[r2SCAN] ZrIrAl (Amm2, No. 38), 193Ir Mössbauer resonance: ⟨δ⟩ relative to Ir metal = 0.79 mm/s
[r2SCAN] La2NiIr4Ga3 (P-4m2, No. 115), 193Ir Mössbauer resonance: ⟨δ⟩ relative to Ir metal = 0.55 mm/s
[r2SCAN] Y2Ir3AuGe4 (P-4m2), 193Ir Mössbauer spectrum: ⟨δ⟩ relative to Ir metal = 0.26 mm/s
[r2SCAN] La2Ir3Al5 (Ibam, No. 72), 193Ir Mössbauer resonance: ⟨δ⟩ relative to Ir metal = 0.71 mm/s
[r2SCAN] La2Ir4InSn3 (P-4m2), 193Ir Mössbauer spectrum: ⟨δ⟩ relative to Ir metal = -0.20 mm/s
[r2SCAN] Cr5MnIr6 (Immm, No. 71), 193Ir Mössbauer resonance: ⟨δ⟩ relative to Ir metal = 1.10 mm/s